DFT results

## orthorhombic HRhO2 (space group No. 31)
HSE06+D3(BJ) results
lowest optical phonon frequency at Γ (imaginary shown as negative): 176.5 cm-1

## SeOCl2 (space group P21/m)
DFT-LDA results
remark: doubtful: it relaxed to a cell whose proportions differ from the given one's by over 8%
lowest optical phonon frequency at Γ (imaginary shown as negative): 42.71 cm-1

## monoclinic copper zinc gallium selenide (CuZnGaSe3) (space group No. 8)
PET-OMat-S+D3(BJ) (machine-learned potential) results
lowest optical phonon frequency at Γ (imaginary shown as negative): 51.89 cm-1

## tetragonal MoCuAl2 intermetallic (space group No. 123)
r²SCAN results
lowest optical phonon frequency at Γ (imaginary shown as negative): 169.0 cm-1

## orthorhombic TiV2Co6Sn3 intermetallic (space group No. 71), at 8 GPa
GGA-PBEsol results
lowest optical phonon frequency at Γ (imaginary shown as negative): 86.18 cm-1

## orthorhombic ordered Nb0.5Ta0.5B (space group No. 26)
PET-OMat-S (machine-learned potential) results
lowest optical phonon frequency at Γ (imaginary shown as negative): 155.8 cm-1

## C6H10N2O4 (space group Ibam), at 4.5 GPa
HSE06+D3(BJ) results
lowest optical phonon frequency at Γ (imaginary shown as negative): 85.65 cm-1

## cubic calcium hexafluoroplumbate(IV) (space group No. 225), at 6 GPa
BLYP results
lowest optical phonon frequency at Γ (imaginary shown as negative): -91.94 cm-1
average electronic part of the relative permittivity: 2.105
directionally averaged long-wavelength refractive index: 1.451
refractive index difference ne − no: 0.000

## tetragonal copper titanium arsenide (CuTi2As3) (space group No. 115)
GGA-PBEsol results
lowest optical phonon frequency at Γ (imaginary shown as negative): 87.57 cm-1

## orthorhombic trititanium tetranitride (space group No. 62)
PET-OMat-S (machine-learned potential) results
lowest optical phonon frequency at Γ (imaginary shown as negative): -39.62 cm-1

## cubic rhodium germanide (RhGe2) (space group No. 225)
PET-OMAD-S (machine-learned potential) results
lowest optical phonon frequency at Γ (imaginary shown as negative): 170.7 cm-1

## monoclinic TlMgAlI2Br4 (space group No. 5)
GGA-PBEsol results
lowest optical phonon frequency at Γ (imaginary shown as negative): 28.97 cm-1
average electronic part of the relative permittivity: 4.227
directionally averaged long-wavelength refractive index: 2.056

## TeO3 (space group R-3c)
PBEsol+D3(BJ) results
lowest optical phonon frequency at Γ (imaginary shown as negative): 199.4 cm-1
average electronic part of the relative permittivity: 5.222
directionally averaged long-wavelength refractive index: 2.285

## orthorhombic copper(II) metasilicate (space group No. 51), [010] axis strained by +3%, remaining dimensions unchanged
HSE06+D3(BJ) results
remark: not the ground state
lowest optical phonon frequency at Γ (imaginary shown as negative): 38.72 cm-1

## cubic MoAu2 intermetallic (space group No. 227)
GGA-PBEsol results
lowest optical phonon frequency at Γ (imaginary shown as negative): -59.97 cm-1

## RbCdAsBr3Cl3 (space group P1)
PET-OMAD-S (machine-learned potential) results
lowest optical phonon frequency at Γ (imaginary shown as negative): 28.12 cm-1